Computed values

## MgZn2-type HoRe₂
r2SCAN results
isochoric molar heat capacity at 50 K: 29.1 J/(mol K)
isochoric molar heat capacity at 100 K: 56.4 J/(mol K)
isochoric molar heat capacity at 200 K: 69.6 J/(mol K)
isochoric molar heat capacity at 298 K: 72.3 J/(mol K)
isochoric molar heat capacity at 600 K: 74.1 J/(mol K)
isochoric molar heat capacity at 1000 K: 74.7 J/(mol K)

## Pb-alloyed Cu₉Ga₄ (Pb site fraction 3/16 on the Ga sublattice)
r2SCAN results
remark: it fails the test of stability
relative formation volume: -9.42 %
ΔHf: -0.0406 eV/atom
E(compound) − E(competing phases): 0.055 eV/atom